According to BEEF-vdW, KNa2S in P-3m1 (compare: mixture) has a BEEF-vdW formation energy of -0.788 eV/atom, a BEEF-vdW ensemble standard deviation of the formation energy of 0.134 eV/atom, an ensemble spread of the energy of decomposition into competing phases of 11 meV/atom and an ensemble fraction with E < E(competing-phase mixture) of 0.0 %. According to BEEF-vdW, LiPtAl2 in Fm-3m (compare: elements) has a BEEF-vdW formation energy of -0.782 eV/atom and a BEEF-vdW ensemble standard deviation of the formation energy of 0.134 eV/atom.